Simulation summary

| Crystal | Symmetry | Functional | L* value | CIE a* | Colour coordinate b* | CIE 1976 a,b chroma |
|---|---|---|---|---|---|---|
| Sr5Pd2In | I4/mcm | r2SCAN | 79 | -1 | 3 | 3 |
| orthorhombic La$_2$Al | Pnma, No. 62 | r2SCAN | 83 | 0.00 | -1 | 1 |
| cubic NiRuAl$_2$ | Fm$\bar{3}$m, No. 225 | r2SCAN | 75 | 1 | 2 | 3 |
| monoclinic Sr$_2$AgIn$_6$ | C2/m, No. 12 | r2SCAN | 85 | 1 | -1 | 2 |